Calculated properties

Calculations on EuThGe2O7 (C2, monoclinic) with r²SCAN yield an electrons per atom (filled shells, Eu 5d) of 0.7, a band centre from the Fermi level (filled shells, Eu 5d) of -6.40 eV, a band centre from the Fermi level (filled shells, Eu 4f) of -0.09 eV, an electrons per atom (filled shells, Th 6d) of 1.3 and a band centre from the Fermi level (filled shells, Th 6d) of -7.03 eV.
With r²SCAN, we obtain for inverse Heusler Mn2NiIn an electrons per atom (filled shells, Mn 3d) of 5.6, a band centre from the Fermi level (filled shells, Mn 3d) of -3.40 eV, an electrons per atom (filled shells, Ni 3d) of 8.9, a band centre from the Fermi level (filled shells, Ni 3d) of -1.75 eV, an electrons per atom (filled shells, In 5s) of 1.3 and a band centre from the Fermi level (filled shells, In 5s) of -6.71 eV.
With r²SCAN, we obtain for BaRhSnGe (P4/nmm, tetragonal) an electrons per atom (filled shells, Ba 5p) of 6.0, a band centre from the Fermi level (filled shells, Ba 5p) of -13.99 eV, an electrons per atom (filled shells, Rh 4d) of 8.4, a band centre from the Fermi level (filled shells, Rh 4d) of -2.84 eV, an electrons per atom (filled shells, Sn 5s) of 1.5 and a band centre from the Fermi level (filled shells, Sn 5s) of -7.02 eV.
With r²SCAN, we obtain for scotlandite (PbSO3) an electrons per atom (filled shells, O 2p) of 4.8 and a band centre from the valence band top (filled shells, O 2p) of -3.84 eV.
Calculations on CoF3 (C2/c, monoclinic) with r²SCAN+U yield an electrons per atom (filled shells, Co 3d) of 6.6, a band centre from the valence band top (filled shells, Co 3d) of -4.33 eV, an electrons per atom (filled shells, F 2p) of 5.7 and a band centre from the valence band top (filled shells, F 2p) of -2.26 eV.
Calculations on SrAuScTe3 (Cmcm, orthorhombic) with r²SCAN+rVV10 yield an electrons per atom (filled shells, Te 5p) of 4.8 and a band centre from the valence band top (filled shells, Te 5p) of -3.03 eV.
With r²SCAN+rVV10, we obtain for C21H13NOS2 (P-1, triclinic) an electrons per atom (filled shells, N 2p) of 3.6, a band centre from the valence band top (filled shells, N 2p) of -3.80 eV, an electrons per atom (filled shells, S 3p) of 3.9 and a band centre from the valence band top (filled shells, S 3p) of -3.24 eV.
Calculations on Sc2MgCu2Au2Al (P-4m2, tetragonal) with r²SCAN yield an electrons per atom (filled shells, Sc 3d) of 2.1, a band centre from the Fermi level (filled shells, Sc 3d) of -2.27 eV, an electrons per atom (filled shells, Cu 3d) of 9.8, a band centre from the Fermi level (filled shells, Cu 3d) of -3.11 eV, an electrons per atom (filled shells, Au 5d) of 9.6 and a band centre from the Fermi level (filled shells, Au 5d) of -5.46 eV.
Calculations on Y4Rh4Ge3 (C2/c, monoclinic) with r²SCAN yield an electrons per atom (filled shells, Y 4d) of 2.0, a band centre from the Fermi level (filled shells, Y 4d) of -2.55 eV, an electrons per atom (filled shells, Rh 4d) of 8.4, a band centre from the Fermi level (filled shells, Rh 4d) of -2.65 eV, an electrons per atom (filled shells, Ge 4s) of 1.3 and a band centre from the Fermi level (filled shells, Ge 4s) of -9.32 eV.
Calculations on Ca5YMg6 (Immm, orthorhombic) with r²SCAN yield an electrons per atom (filled shells, Y 4d) of 2.8 and a band centre from the Fermi level (filled shells, Y 4d) of -0.94 eV.
Calculations on BaTa2O6 (P4/mmm, tetragonal) with r²SCAN yield an electrons per atom (filled shells, Ba 5p) of 5.9, a band centre from the valence band top (filled shells, Ba 5p) of -9.84 eV, an electrons per atom (filled shells, Ta 5d) of 2.3, a band centre from the valence band top (filled shells, Ta 5d) of -3.69 eV, an electrons per atom (filled shells, O 2p) of 5.0 and a band centre from the valence band top (filled shells, O 2p) of -2.28 eV.
With r²SCAN, we obtain for Rh5Ga2Sb (Pbam, orthorhombic) an electrons per atom (filled shells, Sb 5s) of 1.4, a band centre from the Fermi level (filled shells, Sb 5s) of -11.02 eV, an electrons per atom (filled shells, Sb 5p) of 3.0 and a band centre from the Fermi level (filled shells, Sb 5p) of -5.03 eV.
Calculations on CsKTcO4 (P21/m) with r²SCAN yield an electrons per atom (filled shells, Cs 5p) of 5.9, a band centre from the valence band top (filled shells, Cs 5p) of -9.29 eV, an electrons per atom (filled shells, K 3p) of 6.0, a band centre from the valence band top (filled shells, K 3p) of -14.37 eV, an electrons per atom (filled shells, Tc 4d) of 4.5 and a band centre from the valence band top (filled shells, Tc 4d) of -6.60 eV.
Calculations on Ga2SiF6 (Pnnm, orthorhombic) with r²SCAN yield an electrons per atom (filled shells, F 2p) of 5.6 and a band centre from the valence band top (filled shells, F 2p) of -4.73 eV.
Calculations on Hf2GaN (P63/mmc, hexagonal) with r²SCAN yield an electrons per atom (filled shells, N 2p) of 4.0 and a band centre from the Fermi level (filled shells, N 2p) of -5.93 eV.
Calculations on Rh3Pt7 (C2/m, monoclinic) with r²SCAN yield an electrons per atom (filled shells, Rh 4d) of 8.2, a band centre from the Fermi level (filled shells, Rh 4d) of -2.71 eV, an electrons per atom (filled shells, Pt 5d) of 8.9 and a band centre from the Fermi level (filled shells, Pt 5d) of -3.61 eV.